Simulation summary

At the HSE12 level, PbGeAs$_{2}$ (No. 122) shows a unit cell volume of 419.6 Å³ and a number of formula units Z of 4.
At the EAM (force field) level, W2TaMo3 (P4mm) shows a cell volume V of 96.60 Å³ and a number of formula units Z of 1.
At the PBEsol level, CeNiPb (No. 194) shows a cell volume (Z = 2) of 130.7 Å³ and a volume per atom of 21.78 Å³.
According to SCAN, InAl$_{3}$Sb$_{4}$ (No. 115) has a unit cell volume of 244.8 Å³ and a number of formula units Z of 1.
At the PET-OMAD-S+D3(BJ) (machine-learned potential) level, Al4TeSeS2 (R3m) shows a volume of the unit cell (hexagonal axes) of 554.4 Å³ and a number of formula units Z of 3.
At the r2SCAN level, Hf$_{4}$SiN$_{3}$ (No. 194) shows a conventional cell volume (Z = 2) of 210.9 Å³.
At the r2SCAN level, Y2CuAl3 (P63/mmc) shows a unit cell volume of 230.6 Å³ and a number of atoms in the cell of 12.
At the PET-OMat-S (machine-learned potential) level, Ti$_{2}$BC (No. 11) shows a cell volume V of 84.94 Å³ and a number of formula units Z of 2.
According to r2SCAN, Na$_{2}$NbO$_{2}$ (No. 194) has a unit cell volume of 138.9 Å³, a number of atoms in the cell of 10 and a volume per atom of 13.89 Å³.
At the PBE level, SrPbZr$_{2}$O$_{6}$ (No. 121) shows a conventional cell volume of 284.6 Å³, a number of formula units Z of 2 and a volume per atom of 14.23 Å³.
At the r2SCAN+U level, Ni$_{2}$O(SO$_{4}$) (No. 141) shows a unit cell volume (Z = 4) of 349.1 Å³ and a volume per atom of 10.91 Å³.
At the r2SCAN level, YAl2GaN4 (Pmm2) shows a unit cell volume of 98.49 Å³, a number of formula units Z of 1 and a volume per atom of 12.31 Å³.
According to r2SCAN, Sc$_{3}$SeS$_{3}$ (No. 9) has a conventional cell volume (Z = 4) of 578.8 Å³.
At the LDA level, ZrNiAuSi2 (I-4m2) shows a conventional cell volume of 148.0 Å³ and a number of formula units Z of 2.
At the r2SCAN level, CdZnSe$_{2}$ (No. 38) shows a unit-cell volume (8 atoms) of 181.8 Å³.
According to HSE06, Sr2AlAsO6 (Fm-3m) has a volume of the conventional unit cell of 426.4 Å³ and a number of atoms in the cell of 40.
At the r2SCAN+rVV10 level, Tc(CO)$_{3}$(OH)·H$_{2}$O (No. 82) shows a unit cell volume (96 atoms) of 1147 Å³ and a volume per atom of 11.95 Å³.
At the r2SCAN+rVV10 level, Pb$_{8}$Te$_{7}$I$_{2}$ (No. 12) shows a unit cell volume (Z = 2) of 1227 Å³.
According to HSE06, CrAg$_{3}$S$_{4}$ (No. 215) (remark: doubtful) has a volume of the conventional unit cell (8 atoms) of 227.6 Å³.
At the Stillinger-Weber (force field) level, Cd$_{5}$HgS$_{2}$Te$_{4}$ (No. 156) shows a unit cell volume (12 atoms) of 368.0 Å³ and a volume per atom of 30.67 Å³.
According to PBEsol, rock-salt KH has a volume of the conventional unit cell (Z = 4) of 173.2 Å³.
At the r2SCAN level, Ga4PAs3 (Pmm2) shows a unit cell volume (8 atoms) of 176.8 Å³ and a volume per atom of 22.10 Å³.
At the r2SCAN level, YCoGa$_{5}$ (No. 123) shows a unit cell volume of 118.3 Å³ and a number of atoms in the cell of 7.
According to r2SCAN, Tl$_{2}$CSe$_{2}$S (No. 9) has a cell volume V of 655.3 Å³ and a number of formula units Z of 4.